crystal & symmetry & functional & coherence fraction κ$_{C}$/(κ$_{P}$ + κ$_{C}$) at 300 K in vdW-corrected r2SCAN [%] & max/min LTC anisotropy at 300 K (DFT-r2SCAN + BTE) & smallest principal value of the lattice thermal conductivity tensor at 300 K from the Boltzmann transport equation with r²SCAN [W/m·K] & mean phonon Γ/ω (r2SCAN+vdW, 300 K) [%] & κ$_{l}$,avg (300 K, phonon BTE, r2SCAN) [W/m·K] \\
\hline
KGe3As3 & Pnma & Boltzmann equation in r2SCAN+rVV10 & 4.19 & 13.08 & 0.42 & 1.3 & 2.41 \\